We ran r²SCAN on ordered Rb0.25Na0.75Ag2 (space group R3m) and found that its K_0 is 48 GPa.

When LiAgGa2Te4 (space group I-4) is calculated with r²SCAN+rVV10, the mean force-constant self-term for Li is 42 N/m, the mean force-constant self-term for Ag is 52 N/m, the mean force-constant self-term for Ga is 127 N/m and the mean force-constant self-term for Te is 113 N/m.

When Sc4Ti3O12 (space group P-1) is calculated with r²SCAN, the theoretical density is 4.20 g/cm3 and the cohesion energy is 6.98 eV/atom.

We ran r²SCAN on Fe6PdPt5 (space group Immm) and found that its V_zz(Pd) is 4.69 ×10²¹ V/m², its η_Q(Pd) is 0.12, its Pd NQCC (absolute value) is 74.9 MHz and its highest nuclear quadrupole resonance frequency of palladium is 22.4 MHz.